Computed values

Formula; Space group; Theory; Result
Ni4Pt3; I4/mmm; r2SCAN; "ρ × λ (worst axis) 11.3 ×10⁻¹⁶ Ω m²; current spin polarisation P 38 %"
NiAuGa2Te4; I-4; r2SCAN+rVV10; ρ × λ (worst axis) 104 ×10⁻¹⁶ Ω m²
Ta6WMo5; Immm; r2SCAN; ρ × λ (worst axis) 8.25 ×10⁻¹⁶ Ω m²
Sc5Ir4Cu; P4/mmm; r2SCAN; ρ × λ (worst axis) 19.8 ×10⁻¹⁶ Ω m²